Formula, Symmetry, Case, Functional, Remark, Result
CoMnSeO₆, "C2/c, no. 15", -, r2SCAN+U, -, 3d orbital population per Co atom (occupied states) 7.1; occupied Co 3d band center relative to the valence band maximum -2.51 eV; 3d orbital population per Mn atom (occupied states) 4.9; occupied Mn 3d band center relative to the valence band maximum -3.87 eV; 4p orbital population per Se atom (occupied states) 1.4; occupied Se 4p band center relative to the valence band maximum -7.28 eV
molybdenite (moly disulfide), "P6₃/mmc, no. 194", -, r2SCAN+D4, -, interlayer slip barrier per unit area 2.20 meV/Å²
ordered Mg₀.₇₅Zn₀.₂₅Te, "P4̄3m, no. 215", "Ho_Zn, at the defect's most favorable μ limit", r2SCAN+rVV10 with HSE06 band edges, -, "formation energy (charge +1, Fermi level at VBM) -0.40 eV; formation energy (charge 0, Fermi level at VBM) 2.30 eV; formation energy (charge -1, Fermi level at VBM) 5.17 eV"
Fe₅Pb, "P4/mmm, no. 123", non-spin-polarized, GGA-PBEsol, doubtful, relative energy vs. the run started from ferromagnetic order 330.1 meV per Fe atom
Ba4RhGa3, Pmm2, -, r²SCAN, -, C44 12.3 GPa; C55 7.1 GPa; C66 17.4 GPa
Li₄SrP₂, "R3̄m, no. 166", -, r²SCAN, -, E_above_hull 0.0 meV per atom; E_coh 3.09 eV atom⁻¹; mass per unit volume 2.36 g/cm3
CsNiGaF₆, "Imma, no. 74", -, r2SCAN+U shifted to the HSE06 gap, -, photon energy hν at the 1 per micron onset of direct absorption 6.37 eV; calculated absorption onset energy minus bandgap 0.43 eV; photon energy hν at the 10 per micron onset of direct absorption 8.31 eV; optical absorption coefficient for vertical transitions at a wavelength of 589 nm 0.00 per μm; theoretical maximum power conversion efficiency of a 0.5 μm thick solar cell from direct absorption 0.0 %
Ca2ZnSb2, Pnma, -, r2SCAN+rVV10, -, C11 40.0 GPa; C12 26.4 GPa; C13 17.8 GPa; C22 107 GPa; C23 38.1 GPa; C33 83.1 GPa
PtPdSn₄, "P4/mmm, no. 123", -, GGA-PBEsol, -, ΔHf -0.45 eV atom⁻¹
Mg₂Y₆Ga₃Si, "I4mm, no. 107", -, r²SCAN, -, mass per unit volume 4.733 g/cm3; average distance from each atom to its closest neighbor 3.096 Å; a-axis lattice constant 5.138 Å; c lattice constant 21.77 Å; mean Ga–neighbor distance (8 nearest neighbors) 3.106 Å; mean Si–neighbor distance (8 nearest neighbors) 3.094 Å
C₇H₁₀N₂, "P2₁/c, no. 14", -, r2SCAN+rVV10 shifted to the HSE06 gap, -, RI (long-wavelength limit) 1.76; optical dielectric constant 3.11; index of refraction at 589 nm 1.81; long-wavelength birefringence 0.193; optical birefringence at 589 nm 0.224; Abbe number 20
Nd₃NiAlS₇, "P6₃, no. 173", -, r²SCAN, -, effective mass of electrons 5.30 m_e
BaCrF₅, "C2/c, no. 15", -, r2SCAN+U, -, mass per unit volume 3.86 g/cm3
In₂Ga₄PAs₅, "Pmm2, no. 25", -, GW (G0W0@r2SCAN), -, calculated smallest direct gap 1.083 eV
La₆Al₂Ge, "P6̄2m, no. 189", -, r²SCAN, "metallic, and in good metals electrons carry most of the heat", B/G 2.54; longitudinal elastic wave velocity (vl) 3.36 km/s; shear sound velocity 1.71 km/s; Debye-averaged speed of sound 1.91 km/s; θ_Debye 180 K; minimum phonon thermal conductivity 0.38 W/(m·K)
Cu2MgSnTe4, I-42m, "Mg on Cu's site, in the growth that favours it most", r2SCAN+rVV10 with HSE06 band edges, -, formation energy with the Fermi level at midgap 0.48 eV